Q: What does GGA-PBEsol give for HfAuZn2 (F-43m)?
A: The unit cell volume (Z = 4) is 261.6 Å³ and the volume per atom is 16.35 Å³.

Task: estimate the rSCAN result for NiSi2 (Fm-3m).
Answer: unit cell volume (12 atoms) 156.0 Å³ and volume per atom 13.00 Å³

Q: What does GGA-PBEsol give for GeAl2S4 (C2/m)?
A: The unit cell volume (Z = 2) is 262.7 Å³.

Task: estimate the r²SCAN result for B2 CoGa (Pm-3m).
Answer: unit cell volume (2 atoms) 22.99 Å³

Task: estimate the PET-MAD-S 1.6 (machine-learned potential) result for PtRh3Cu2Al10 (Amm2).
Answer: unit cell volume 444.2 Å³ and number of atoms in the cell 32

Task: estimate the r²SCAN result for TiPtZn2 (F-43m).
Answer: unit cell volume 232.6 Å³ and number of formula units Z 4

Q: What does r²SCAN give for hexagonal diamond Si?
A: The unit cell volume (4 atoms) is 80.46 Å³.

Task: estimate the GGA-PBEsol result for ordered Ga0.5Al0.5N (P-4m2).
Answer: unit cell volume (8 atoms) 87.48 Å³

Q: What does rVV10 give for Hf2TiS6 (R-3)?
A: The unit cell volume (hexagonal axes) is 585.7 Å³, the number of atoms in the cell is 27 and the volume per atom is 21.69 Å³.

Task: estimate the GGA-PBE result for vacancy-ordered double perovskite Rb2TiCl6.
Answer: unit cell volume 1080 Å³, number of atoms in the cell 36 and volume per atom 29.99 Å³

Q: What does MACE-MPA-0 (machine-learned potential) give for Ga2Al2N3Sb (Pm)?
A: The unit cell volume is 119.6 Å³, the number of atoms in the cell is 8 and the volume per atom is 14.94 Å³.

Task: estimate the OFR2 result for SrSe2 (C2/c).
Answer: unit cell volume (12 atoms) 339.6 Å³

Q: What does GGA-PBEsol give for L12 YPd3 (Pm-3m)?
A: The unit cell volume is 66.75 Å³ and the number of formula units Z is 1.

Q: What does r2SCAN+rVV10 give for MoCu2Ru2Ni3 (Pmm2)?
A: The unit cell volume (8 atoms) is 97.25 Å³.

Task: estimate the r2SCAN+rVV10 result for SrBi3 (C2/m).
Answer: unit cell volume 553.9 Å³ and number of atoms in the cell 16

Task: estimate the GGA-PBEsol result for rock-salt SrO (Fm-3m).
Answer: unit cell volume (Z = 4) 134.4 Å³

Q: What does r²SCAN give for Bi2S2Te (Immm)?
A: The unit cell volume (Z = 2) is 326.9 Å³ and the volume per atom is 32.69 Å³.

Task: estimate the GGA-PBEsol result for Ag3Si (Pmm2).
Answer: unit cell volume (Z = 1) 64.64 Å³

Q: What does r²SCAN give for GaRh2O6 (P42/mnm)?
A: The unit cell volume (18 atoms) is 184.3 Å³.

Task: estimate the r2SCAN+U result for CuCoScF7 (P-1).
Answer: unit cell volume (80 atoms) 987.2 Å³

Task: estimate the HISS+SOC result for Mg2Nb2S7 (C2/m).
Answer: unit cell volume (22 atoms) 542.5 Å³ and volume per atom 24.66 Å³

Q: What does HSE give for Cu2WO4 (Imm2)?
A: The unit cell volume (Z = 2) is 177.8 Å³ and the volume per atom is 12.70 Å³.

Task: estimate the r²SCAN result for NiIn2 (I4/mcm).
Answer: unit cell volume (Z = 4) 222.9 Å³

Task: estimate the r²SCAN result for In4TeS3 (P2_1).
Answer: unit cell volume 440.0 Å³, number of formula units Z 2 and volume per atom 27.50 Å³

Task: estimate the GGA-PBEsol result for Ir.
Answer: unit cell volume (4 atoms) 56.19 Å³

Q: What does r²SCAN give for V6SiC3 (P2_1/m)?
A: The unit cell volume (Z = 2) is 216.2 Å³.

Task: estimate the r²SCAN result for AlNbO4 (P2/c).
Answer: unit cell volume (12 atoms) 120.4 Å³

Task: estimate the GGA-PBEsol result for Gd2NBi (P4/nmm).
Answer: unit cell volume (Z = 2) 186.3 Å³

Q: What does GGA-PBE give for Mg3Cd3SeTe5 (P3m1)?
A: The unit cell volume (12 atoms) is 409.2 Å³.

Q: What does GGA-PBE give for RuPd (P4/mmm)?
A: The unit cell volume (2 atoms) is 28.93 Å³.

Q: What does r²SCAN give for Ba2NiThO6 (P6_3/mmc)?
A: The unit cell volume (40 atoms) is 610.8 Å³.

Q: What does LDA give for MnC2N2SeS (Cm) (remark: not the ground state)?
A: The unit cell volume (Z = 2) is 240.7 Å³.